Simulation summary

1. ScGaF6 in Fm-3m: SOGGA11 average electron effective mass 0.82 mₑ
2. MgAl2O4 (100) [Fd-3m]/CaSe (100) [Fm-3m]: r²SCAN+rVV10 shortest film–substrate distance 2.15 Å
3. trigonal V6C2N in P-31m, no. 162: r2SCAN meta-GGA 3d-projected local density of states at the Fermi level per eV per vanadium atom 0.64, 2p-projected local density of states at the Fermi level per eV per carbon atom 0.045, 2p-projected local density of states at the Fermi level per eV per nitrogen atom 0.055
4. orthorhombic Mg5PdIn6 in Immm, no. 71: r2SCAN meta-GGA avg. Bader charge (Mg) 1.47 e, avg. Bader charge (Pd) -0.97 e, avg. Bader charge (In) -1.06 e